First-principles data

When the (-111) surface of Ag2BiS3 (space group P-1) (ending in AgBi over 2 S) is calculated with r²SCAN, the work function is 4.57 eV.
When P6_3/mmc Co(0001)/F-43m InAs(110) is calculated with r2SCAN+rVV10, the shortest distance across is 2.39 Å and the interface dipole is 0.75 eV.
We ran r²SCAN on a (201)-oriented ZrSiO surface (space group P4/nmm, no. 129) and found that its surface energy is 1.16 J/m².
We ran r2SCAN+rVV10 on Cs6Au2ICl2 (space group C2/m, no. 12) and found that its volume is 50.2 Å³ per atom.